Simulation summary

According to PBEsol+DMFT, V5Zr (Cmmm, orthorhombic) has a computed band gap of 0.00 eV.

According to r²SCAN, CaP6N12H4 (Cmce) has a mean Bader charge (Ca) of 1.64 e, a mean Bader charge (P) of 3.67 e, a mean Bader charge (N) of -2.12 e and a mean Bader charge (H) of 0.45 e.

At the r2SCAN+rVV10 with HSE06 band edges level, Fd-3m ZnGa2O4(110) on Fd-3m MgAl2O4(110) shows a valence offset (film less substrate) of 0.261 eV and a conduction offset (film less substrate) of -2.59 eV.

At the r²SCAN level, Cu4Ni4Rh (I4/mmm, tetragonal) shows a plasma frequency of 5.44 eV, a rms Fermi velocity of 3.74 ×10⁵ m/s, a resistivity times mean free path of 7.86 ×10⁻¹⁶ Ω m², a lowest plasma frequency of 5.37 eV, a highest plasma frequency of 5.59 eV and a resistivity times mean free path along best axis of 7.03 ×10⁻¹⁶ Ω m².

At the r2SCAN+rVV10 level, FIK2 (P4/nmm, tetragonal) shows a volume of 30.1 Å³/atom.

At the r²SCAN level, Ga2Nb2Y (I4/mmm, tetragonal) shows a permittivity at 633 nm (ε1) of 8.6 and a permittivity at 633 nm (ε2) of 14.

At the r2SCAN shifted to the HSE06 gap level, hafnium titanate (Cmmm, orthorhombic) shows an onset of direct absorption at 1 per μm of 4.35 eV, a computed onset above band gap of 0.60 eV, an onset of direct absorption at 10 per μm of 4.73 eV, a direct absorption at 589 nm of 0.00 per μm and an efficiency of an ideal solar cell 0.5 μm thick by direct absorption of 0.0 %.

At the r²SCAN level, dilute-limit P incorporation in MgN6Zr5 (C2/m, monoclinic) (remark: it replaces N) shows a heat of solution at saturation of 2.52 eV and a change of volume of 12.7 Å³ per solute atom.

According to r²SCAN, CaO2 (C2/c) has a density of 3.15 g/cm³, an energy above competing phases of -2 meV/atom and a cohesive energy of 4.75 eV/atom. Measurements on CaO2 (I4/mmm) find a density of 3.23 g/cm³.

At the r2SCAN with hybrid band edges level, the a-Y0.8Zr0.2O1.6/gallium nitride interface (remark: a learned potential made the glass) shows a hole barrier of 1.33 eV.

At the r²SCAN level, Cu3Ga (P63/mmc, hexagonal) shows a phonon-limited resistivity at 300 K of 5.0 μΩ cm.

At the r2SCAN with spin–orbit coupling level, holes in H-LaBO3 (P21/m) shows a highest power factor over relaxation time (300 K) of 7.0 ×10¹⁰ W/(m K² s), a highest power factor over relaxation time (600 K) of 18 ×10¹⁰ W/(m K² s) and a highest power factor over relaxation time (900 K) of 28 ×10¹⁰ W/(m K² s).

According to r²SCAN, N2ScY (10-17) (R-3m, rhombohedral) (outermost layer a half layer of Sc, subsurface N) has an outer atoms move out from slab middle (Sc) of -0.09 Å.

According to r²SCAN, O3RhSr (I4/mcm, tetragonal) has a magnetisation of 0.20 T and a spin polarisation at Fermi level of -94 %.

At the r2SCAN+rVV10 level, YbOBr (P4/nmm) (at 300 K) shows a median speed (heat carriers along the worst direction) of 0.76 km/s and a median lifetime (heat carriers along the worst direction) of 28 ps.

According to r2SCAN+rVV10, amorphous boron silicon aluminum oxynitride (B0.35Si0.33Al0.32O0.867N0.532) (remark: a learned potential made the glass) has a harmonic heat capacity (500 K) of 1.06 J/(g K) and a harmonic heat capacity (600 K) of 1.14 J/(g K).